First-principles data

[r2SCAN meta-GGA] tetragonal V7Mn5C4 (#123): volume of the unit cell = 179.2 Å³, number of formula units Z = 1